Simulation summary

Li5Ni2Fe5O12 (space group C2) / derived from the RPA on the spins' coupling (on r²SCAN+U's orbitals) / lead of the best antiparallel order over parallel spins by the RPA: 66 meV per magnetic atom